DFT results

InZn2Rh4V (P4/mmm, tetragonal)
functional: r2SCAN meta-GGA
N(EF): 0.32 per eV per atom

L12 TaIr3 (Pm-3m), (311) surface, 7.0 Å film
functional: MS-PBEl
work function φ: 4.64 eV

ordered Ga0.875Al0.125N (R3m, rhombohedral)
functional: HSE06 hybrid DFT
computed smallest direct gap: 3.186 eV

wurtzite ZnS (P63mc)
functional: HSE06 hybrid DFT
lattice parameter a: 3.835 Å
lattice constant c: 6.281 Å
density: 4.045 g/cm^3
average nearest-neighbor distance: 2.349 Å
minimum first-shell coordination distance d_min of Zn: 2.349 Å
longest Zn bond length in the first coordination shell: 2.355 Å
measured: a = 3.82, c = 6.238 Å (wurtzite), density = 4.09 g/cm³ (wurtzite 2H, X-ray density)